Simulation summary

formula, symmetry, system, theory, result
SnNbY, "P4/nmm, no. 129", -, DFT (r2SCAN), n(Y 4d) per atom summed over filled states 2.1; DOS-weighted average of E − EF over occupied Y 4d states -1.77 eV; n(Nb 4d) per atom summed over filled states 4.3; DOS-weighted average of E − EF over occupied Nb 4d states -1.65 eV; n(Sn 5s) per atom summed over filled states 1.3; DOS-weighted average of E − EF over occupied Sn 5s states -7.80 eV
V2Sc2O7, "Fd-3m, no. 227", -, r2SCAN+U, mean net atomic charge of Sc from Bader analysis 2.15 e; mean net atomic charge of V from Bader analysis 2.26 e; mean net atomic charge of O from Bader analysis -1.26 e
TlCuSO5H, "P2_1/m, no. 11", -, r2SCAN+U+rVV10, zz component of the Tl electric-field-gradient tensor in its principal axis system -15.7 ×10²¹ V/m²; quadrupole asymmetry parameter for thallium 0.21; zz component of the Cu electric-field-gradient tensor in its principal axis system -16.4 ×10²¹ V/m²; quadrupole asymmetry parameter for copper 0.68; Cu quadrupolar coupling magnitude 87.3 MHz; frequency of the uppermost Cu NQR line 46.9 MHz
Ta2Ba4O9, "P6_3/m, no. 176", "substitutional F on the O site (FO), 6h site at (0.47, 0.05, 0.25), under the most favorable growth conditions for the defect", r2SCAN with HSE06 band edges, formation energy ΔEf with the Fermi level at the center of the bandgap -0.35 eV
AmMn3Ra4O12, "R-3m, no. 166", -, hybrid DFT (HSE06), computed energy gap 2.80 eV
La3Ni2RhSn3, P-62m, -, DFT (r2SCAN), zz component of the La electric-field-gradient tensor in its principal axis system 9.20 ×10²¹ V/m²; quadrupole asymmetry parameter for lanthanum 0.10; La quadrupolar coupling magnitude 45.8 MHz; frequency of the uppermost La NQR line 9.81 MHz; zz component of the Ni electric-field-gradient tensor in its principal axis system 9.66 ×10²¹ V/m²; quadrupole asymmetry parameter for nickel 0.00
CrAlIn2Se6, "C2/c, no. 15", -, DFT (r2SCAN), B/G ratio 2.22; longitudinal wave velocity 4.21 km s⁻¹; transverse acoustic velocity 2.23 km s⁻¹; mean sound speed 2.50 km s⁻¹; Debye temperature TD 256 K; minimum lattice thermal conductivity 0.57 W m⁻¹ K⁻¹
AlGaIn5P7, "R3m, no. 160", -, DFT-PBEsol, atomic volume 23.9 Å^3/atom
Al2Pd3NiLa2, "P3m1, no. 156", -, DFT (r2SCAN), interband contribution to ε2 at 3 eV 10; interband contribution to ε2 at 5 eV 6.1
PtNi2Ta, "Cmcm, no. 63", -, DFT (r2SCAN), interband contribution to ε2 at 0.5 eV 18; interband contribution to ε2 at 0.75 eV 25; interband contribution to ε2 at 1 eV 28; interband contribution to ε2 at 1.25 eV 43; interband contribution to ε2 at 1.5 eV 38; interband contribution to ε2 at 2 eV 32
GaNiSm, "Pnma, no. 62", -, DFT (r2SCAN), zz component of the Ni electric-field-gradient tensor in its principal axis system 4.48 ×10²¹ V/m²; quadrupole asymmetry parameter for nickel 0.33; Ni quadrupolar coupling magnitude 17.6 MHz; frequency of the uppermost Ni NQR line 8.94 MHz; zz component of the Ga electric-field-gradient tensor in its principal axis system 3.72 ×10²¹ V/m²; quadrupole asymmetry parameter for gallium 0.11
MgLiKSiTe4, "I-4, no. 82", -, hybrid DFT (HSE06), atomic volume 32.7 Å^3/atom